First-principles data

- LaAu2InSi [I4mm]: DFT-r2SCAN cell volume (10 atoms) 219.1 Å³, volume per atom 21.91 Å³
- Cd4MgHgSe5Te [Cm]: DFT-HSE06 conventional cell volume (24 atoms) 712.9 Å³
- InSeI [C2/m]: rVV10 cell volume V (Z = 4) 418.5 Å³
- Sn3CdO4 [P3m1]: rev-vdW-DF2 unit cell volume (16 atoms) 295.8 Å³
- Lu2RhNi3 [R-3m]: DFT-HSE06 volume of the unit cell (hexagonal axes, 18 atoms) 273.6 Å³
- Sr2MgN2 [I4/mmm]: SevenNet-l3i5 (machine-learned potential) cell volume 204.6 Å³, number of atoms in the cell 10
- Mg2TlGa [F-43m]: DFT-PBE volume of the unit cell (Z = 4) 374.8 Å³
- Sr6IrAu2 [Pnnm]: DFT-r2SCAN unit cell volume 724.7 Å³, number of formula units Z 2